AgBS2 (space group I-42d, tetragonal) by DFT (PBEsol) => conventional cell volume (16 atoms) 250.6 Å³
GaInAl2N4 (space group P2/m, monoclinic) by DFT (PBEsol) => conventional cell volume (8 atoms) 77.48 Å³
Co2NiSi6 (space group I4/mmm) by DFT (PBEsol) => conventional cell volume (Z = 2) 226.7 Å³
NaInGeO4 (space group Pnma) by HSE06 hybrid DFT => conventional cell volume (Z = 4) 357.6 Å³
LiCdAlF6 (space group R-3) by r2SCAN+rVV10 => conventional cell volume (hexagonal axes, Z = 6) 626.9 Å³
TiCu2Ga (space group Fm-3m, cubic) by r2SCAN meta-GGA => conventional cell volume (16 atoms) 212.0 Å³
CsSrAl5Ge (space group P4/nmm, tetragonal) by r2SCAN+rVV10 => conventional cell volume 393.3 Å³, number of formula units Z 2
rock-salt HfN (space group Fm-3m, cubic) by PET-MAD-S 1.6 (machine-learned potential) => conventional cell volume (Z = 4) 92.96 Å³
Ca4Ta2O9 (space group P-3c1, trigonal) by r2SCAN meta-GGA => conventional cell volume (30 atoms) 403.5 Å³, volume per atom 13.45 Å³
zinc-blende CdS (space group F-43m) by PBEsol+D3 => conventional cell volume 194.1 Å³, number of atoms in the cell 8, volume per atom 24.27 Å³
BaIn4Se7 (space group Pmn21, orthorhombic) by r2SCAN meta-GGA => conventional cell volume 744.0 Å³, number of atoms in the cell 24
SrCa15LaCu31O64 (space group P1, triclinic) by r2SCAN+U => conventional cell volume (112 atoms) 1251 Å³